DFT results

AM05+SOC gives PtHfSi (F-43m) ((001) plane strained biaxially by +2.4%) a reciprocal of the direction-averaged inverse hole effective mass of 0.384 m_e, a strain energy of 14.86 meV/atom and a mean biaxial stress (tension positive) of 5.434 GPa. SCAN predicts that BAl3N4 (Cm) has a reciprocal of the direction-averaged inverse hole effective mass of 0.814 m_e.